Computed values

1. Ag3Sn (space group P-6m2): DFT (r2SCAN) energy above the convex hull 129 meV/atom, cohesive energy (E_coh) 2.84 eV atom⁻¹, total DOS at the Fermi energy 0.32 per eV per atom, γ_band 3.04 mJ/(mol K²), volumetric mass density 9.39 g/cc, ΔHf (incl. SOC) 0.131 eV atom⁻¹; vs lab value: Ag3Sn (Cu3Ti type (oP8), Pmmn): density 9.93 g/cm³; Ag3Sn (ε, Pmmn): formation enthalpy -16.7 kJ/mol (298 K, nominal composition Ag0.744Sn0.256, tin solution calorimetry)
2. orthorhombic CoIrO4 (space group Cmmm): r2SCAN+U energy above the convex hull 15 meV/atom, total DOS at the Fermi energy 0.25 per eV per atom, γ_band 3.60 mJ/(mol K²), volumetric mass density 8.37 g/cc, ΔHf (incl. SOC) -1.061 eV atom⁻¹
3. orthorhombic Ba2Zn3Si (space group Fmmm): DFT (r2SCAN) energy above the convex hull 43 meV/atom, cohesive energy (E_coh) 2.51 eV atom⁻¹, total DOS at the Fermi energy 0.40 per eV per atom, γ_band 5.58 mJ/(mol K²), volumetric mass density 4.99 g/cc
4. tetragonal Mg5Zn4Ga (space group P4/mmm): DFT (r2SCAN) energy above the convex hull 71 meV/atom, cohesive energy (E_coh) 1.81 eV atom⁻¹, total DOS at the Fermi energy 0.29 per eV per atom, γ_band 6.8 mJ/(mol K²), volumetric mass density 4.26 g/cc
5. Y2Pd3GaAl4 (space group P-4m2): DFT (r2SCAN) energy above the convex hull 72 meV/atom, cohesive energy (E_coh) 4.60 eV atom⁻¹, total DOS at the Fermi energy 0.55 per eV per atom, γ_band 13.0 mJ/(mol K²), volumetric mass density 6.06 g/cc
6. Mn3O2F4 (space group C2): r2SCAN+U energy above the convex hull 49 meV/atom, total DOS at the Fermi energy 0.16 per eV per atom, γ_band 3.42 mJ/(mol K²), volumetric mass density 4.29 g/cc
7. BaCa2Ge4 (space group Immm): DFT (r2SCAN) energy above the convex hull 41 meV/atom, cohesive energy (E_coh) 3.76 eV atom⁻¹, total DOS at the Fermi energy 0.38 per eV per atom, γ_band 6.30 mJ/(mol K²), volumetric mass density 4.61 g/cc
8. hexagonal Zr5ZnGe3 (space group P63/mcm): DFT (r2SCAN) energy above the convex hull 44 meV/atom, cohesive energy (E_coh) 5.38 eV atom⁻¹, total DOS at the Fermi energy 0.64 per eV per atom, γ_band 13.50 mJ/(mol K²), volumetric mass density 7.24 g/cc
9. orthorhombic Sc4Ni3Si (space group Pmm2): DFT (r2SCAN) energy above the convex hull 53 meV/atom, cohesive energy (E_coh) 4.89 eV atom⁻¹, total DOS at the Fermi energy 0.89 per eV per atom, γ_band 16.80 mJ/(mol K²), volumetric mass density 4.72 g/cc
10. monoclinic Ca6As2PS (space group P21/c): r2SCAN+rVV10 energy above the convex hull 110 meV/atom, cohesive energy (E_coh) 4.04 eV atom⁻¹, total DOS at the Fermi energy 0.16 per eV per atom, γ_band 3.8 mJ/(mol K²), volumetric mass density 2.76 g/cc
11. monoclinic Sr2Ru2BP2 (space group C2/m): DFT (r2SCAN) energy above the convex hull 52 meV/atom, cohesive energy (E_coh) 5.04 eV atom⁻¹, total DOS at the Fermi energy 0.33 per eV per atom, γ_band 5.39 mJ/(mol K²), volumetric mass density 5.46 g/cc
12. cubic La4IrGa12 (space group Im-3m): DFT (r2SCAN) energy above the convex hull 99 meV/atom, cohesive energy (E_coh) 3.97 eV atom⁻¹, total DOS at the Fermi energy 0.36 per eV per atom, γ_band 14.6 mJ/(mol K²), volumetric mass density 7.55 g/cc, ΔHf (incl. SOC) -0.625 eV atom⁻¹
13. Ba6Pt2AuBr3 (space group C2/m): r2SCAN+rVV10 energy above the convex hull 2 meV/atom, cohesive energy (E_coh) 4.24 eV atom⁻¹, total DOS at the Fermi energy 0.70 per eV per atom, γ_band 19.8 mJ/(mol K²), volumetric mass density 6.33 g/cc, ΔHf (incl. SOC) -1.390 eV atom⁻¹
14. ZnSn4 (space group I4/mmm): DFT (r2SCAN) energy above the convex hull 169 meV/atom, cohesive energy (E_coh) 2.73 eV atom⁻¹, total DOS at the Fermi energy 0.44 per eV per atom, γ_band 5.25 mJ/(mol K²), volumetric mass density 6.76 g/cc, ΔHf (incl. SOC) 0.171 eV atom⁻¹
15. orthorhombic Ca6Au5Ge (space group Cmmm): DFT (r2SCAN) energy above the convex hull 44 meV/atom, cohesive energy (E_coh) 3.58 eV atom⁻¹, total DOS at the Fermi energy 0.48 per eV per atom, γ_band 13.7 mJ/(mol K²), volumetric mass density 7.63 g/cc, ΔHf (incl. SOC) -0.793 eV atom⁻¹
16. monoclinic Sr3ZnIn3 (space group C2/m): DFT (r2SCAN) energy above the convex hull 28 meV/atom, cohesive energy (E_coh) 2.50 eV atom⁻¹, total DOS at the Fermi energy 0.73 per eV per atom, γ_band 12.04 mJ/(mol K²), volumetric mass density 4.98 g/cc